First-principles data

With r2SCAN+rVV10 shifted to the HSE06 gap, we obtain for K5Na3Cl8 [R-3m] a long-wavelength refractive index of 1.56, a high-frequency dielectric constant ε_∞ of 2.44, an index of refraction n for 589 nm light of 1.58, a Δn(λ → ∞) of 0.001, an optical birefringence at 589 nm of 0.001 and an Abbe coefficient of 50.
Calculations on the (10-14) surface of K4Ru(NO2)6 [R-3] (ending in O over O, K (out of KN), N (out of KN), O and K, from the bulk band edges) with DFT-r2SCAN yield a surface ionization potential of 5.83 eV.
Calculations on CaH2Br2 [P-1] with DFT-HSE06 yield a theoretical band gap of 6.11 eV.
With DFT (LDA), we obtain for Zr2InN [P63/mmc] (+0.5% uniaxial strain along [0001]) a density of states within about 0.2 eV of the Fermi energy of 0.408 states/eV per atom.